Calculated properties

## rhombohedral MnMg2BiO6 (space group No. 146)
r2SCAN+U results
isochoric heat capacity (50 K): 20 J/(mol K)
isochoric heat capacity (100 K): 63 J/(mol K)
isochoric heat capacity (200 K): 148 J/(mol K)
isochoric heat capacity (298 K): 192 J/(mol K)
isochoric heat capacity (600 K): 233 J/(mol K)
isochoric heat capacity (1000 K): 243 J/(mol K)

## orthorhombic InBa2O (space group No. 63)
r2SCAN+rVV10 results
energy above hull: 96 meV/atom
cohesive energy: 4.10 eV/atom
states at Fermi level: 0.31 per eV per atom
unenhanced Sommerfeld coefficient: 2.92 mJ/(mol K²)
density: 5.86 g/cm³